Calculated properties

tetragonal Pb4CdS3Se2 [I4/mmm] / DFT (PBEsol) / me*: 0.27 m₀
β-AlK3F6 / r2SCAN meta-GGA / me*: 0.56 m₀
trigonal CdTmCsBr6 [P312] / r2SCAN+rVV10 / me*: 0.70 m₀
Cs2KCdF5 [Immm] / r2SCAN meta-GGA / me*: 0.50 m₀
K2S2O6 [P321] / r2SCAN meta-GGA / me*: 2.30 m₀
orthorhombic AlIn4P3Sb2 [Imm2] / HSE06 hybrid DFT / me*: 0.07 m₀
(C4H6O2N2)(C2H2O4)·2H2O [P-1] / r2SCAN+rVV10 / me*: 15.00 m₀
CsCeGeSe4 [P21] / r2SCAN+rVV10 / me*: 4.00 m₀